orthorhombic SrNi3 (No. 63)
functional: r2SCAN
net magnetic moment μ: 0.00 Bohr magnetons per atom

orthorhombic La3Al (No. 59)
functional: r2SCAN
CIELAB lightness: 85
a* (CIELAB colour): -2
yellowness (b*): 1
chroma C*: 2

tetragonal CsLiHgTe2 (No. 119)
functional: r²SCAN+rVV10
energy separation between the two highest valence bands: 0.00 eV

monoclinic MoO(HSO4)(SO4) (No. 14)
functional: r²SCAN+U+rVV10
convex hull distance ΔE_hull: 0.0 meV per atom
mass density: 3.28 g/cm³

CsCl-type LiHg (Pm-3m), (111) surface, ending in Hg over Li and, on the other side, ending in Li over Hg
functional: r2SCAN
avg. surface energy γ_s: 0.68 J/m2
mean surface stress (f_xx + f_yy)/2 (tension positive): 0.2 N/m

hexagonal GaTi4N3 (No. 194)
functional: r2SCAN
Ga RMS displacement per axis at 298 K: 0.081 Å
Ti RMS displacement per axis at 298 K: 0.053 Å
N RMS displacement per axis at 298 K: 0.057 Å

monoclinic Ca2ScHfO6 (No. 14)
functional: r2SCAN
Fermi-level density of states g(E_F) in the presence of SOC: 0.74 per eV per atom
SOC-corrected cohesive energy: 6.45 eV per atom

monoclinic palladium(II) selenite (No. 12), substitutional nitrogen on the oxygen site, site 4i at 0.11 0 0.87
functional: r²SCAN+rVV10 with HSE06 band edges
E_ZPL (hole capture, initial charge -1): 1.79 eV
structural relaxation energy after a defect of charge -1 captures a hole: 0.46 eV
mean phonon energy E_ph for capture of a hole by the -1 charge state: 65 meV
lower bound on the electron–phonon coupling strength (Huang–Rhys S) for hole capture at defect charge -1: 7.1
photoluminescence peak energy for radiative recombination of a valence-band hole with the defect in charge state -1: 1.33 eV